Simulation summary

With r2SCAN with HSE06 band edges, we obtain for the point defect Cr_Cu in Cu3Ga3SiSe8 [#81] (at (0, 0, 0), Wyckoff 1a) a ZPL of the conduction-band-to-defect transition (initial charge state +1) of 1.05 eV, a relaxation energy for electron capture in charge state +1 of 0.12 eV, a peak emission energy Eem for electron capture at charge +1 (if radiative) of 0.93 eV and an emission linewidth at 300 K for electron capture by the +1 charge state of 0.18 eV. Calculations on RbK3(NO3)4 [#155] with r²SCAN yield an electron effective mass of 2.20 m0. With rev-vdW-DF2, we obtain for In2Sb2Te3 [R-3m] a net magnetic moment μ of 0.00 μ_B/atom. With SOGGA11, we obtain for PbSn3Se4 [Cmmm] a volume of 26.3 Å³/atom. With r²SCAN, we obtain for RbLiSeF6 [P312] a main component Vzz of the EFG tensor at Rb of -5.21 ×10²¹ V/m², a η of the EFG at Rb of 0.00, a Rb NQCC (absolute value) of 16.8 MHz, a highest pure quadrupole resonance frequency of rubidium of 8.41 MHz, a main component Vzz of the EFG tensor at Li of -0.011 ×10²¹ V/m² and a η of the EFG at Li of 0.00. Calculations on m-lanthanum niobate with r²SCAN yield a ρ of 5.85 g/cm3, a formation energy with respect to competing phases of -84 meV per atom and an atomization energy per atom of 7.05 eV per atom. As measured, it has a density of 5.906 g/cm³ (monoclinic, powder, X-ray density, XRD unit cell). Calculations on tetragonal Ta3B2(100)/zircon TbVO4(110) with r2SCAN+rVV10 (remark: this method failed a lab check: work of separation) yield a W_sep of 2.11 J m-2. Calculations on La5Ge2P2 [#64] with r2SCAN+rVV10 yield a ρλ along the worst axis of 44.5 ×10⁻¹⁶ Ω m². With r2SCAN with HSE06's shift, we obtain for Ga0.16Se0.84 glass (remark: a learned potential made the glass) a RI at 1550 nm of 2.740. Calculations on FeNi2 [Cmcm] with r²SCAN yield a formation energy from the elements of -0.07 eV per atom. Calculations on Y6GeBi2Te3 [C2/m] with r2SCAN+rVV10 yield a plasma energy of 3.47 eV, an rms electron group velocity at EF of 6.44 ×10⁵ m/s, a product of resistivity and mean free path of 27.1 ×10⁻¹⁶ Ω m², a lowest plasma frequency ωp of 3.32 eV, a Drude plasma energy (maximum over directions) of 3.69 eV and a product of resistivity and electron mean free path along the most favourable axis of 24.9 ×10⁻¹⁶ Ω m². Calculations on Mg14NbGa [#38] with r²SCAN yield an occupation n_4d per Nb atom of 5.0, a centre of gravity of the occupied Nb 4d states with respect to the Fermi energy of -1.42 eV, an occupation n_4s per Ga atom of 1.6, a centre of gravity of the occupied Ga 4s states with respect to the Fermi energy of -6.27 eV, an occupation n_4p per Ga atom of 3.4 and a centre of gravity of the occupied Ga 4p states with respect to the Fermi energy of -2.58 eV. With r²SCAN, we obtain for Hf2CuNi3Al2 [#115] a volume of 14.0 Å³/atom. With r²SCAN, we obtain for the (0001) face of pyrophanite (manganese titanate) a surface formation energy of 0.92 J m-2. With r²SCAN, we obtain for Cr3Ru2Al8 [#217] a calculated energy band gap of 0.00 eV. With PBEsol, we obtain for CuIrSiS4 [#74] a bulk elastic modulus of 122 GPa. Calculations on TlV2O6 [C2/m] with r²SCAN yield a main component Vzz of the EFG tensor at Tl of -6.55 ×10²¹ V/m², a η of the EFG at Tl of 0.73, a main component Vzz of the EFG tensor at V of 1.77 ×10²¹ V/m², a η of the EFG at V of 0.40, a V NQCC (absolute value) of 2.23 MHz and a highest pure quadrupole resonance frequency of vanadium of 0.470 MHz. Calculations on CaScAu4 [#123] with r²SCAN yield a N(EF) of 0.45 per eV per atom. With r²SCAN, we obtain for V5IrPt4 [#123] a DOS at EF with SOC of 0.66 per eV per atom and a SOC-corrected cohesive energy of 5.63 eV per atom. With r2SCAN+rVV10 with HSE06 band edges, we obtain for cubic GeTe(100) on top of tetragonal Cu2CdGeSe4(001) a valence band offset (GeTe relative to Cu2CdGeSe4) of 0.77 eV and a conduction band offset (GeTe relative to Cu2CdGeSe4) of 0.22 eV. With r2SCAN + SOC, we obtain for hole transport in Ca4MgSe5 [#166] a S (900 K, doping 1e+18 cm⁻³) of 635 μV/K, a S (900 K, doping 1e+19 cm⁻³) of 437 μV/K, a S (900 K, doping 1e+20 cm⁻³) of 246 μV/K and a S (900 K, doping 1e+21 cm⁻³) of 104 μV/K. Calculations on LiCuGeSe3 [#1] ((1+1) SL) with PET-OMAD-S (machine-learned potential) yield a Hill shear modulus of 18.05 GPa, a Young's modulus (Voigt–Reuss–Hill average) of 47.98 GPa, a max. Γ phonon freq. (computed cell) of 398.6 1/cm, a Hill-averaged Poisson ratio of 0.329, a polycrystalline longitudinal sound velocity of 3.835 km/s and a vt (polycrystal) of 1.937 km/s. With r²SCAN, we obtain for KNb13O33 [#12] a calculated smallest direct gap of 2.69 eV. Calculations on Y4Fe4Ga [#12] with r²SCAN yield an Y-4d N(EF) per eV per Y atom of 0.56, a Fe-3d N(EF) per eV per Fe atom of 0.68, a Ga-4s N(EF) per eV per Ga atom of 0.020 and a Ga-4p N(EF) per eV per Ga atom of 0.34.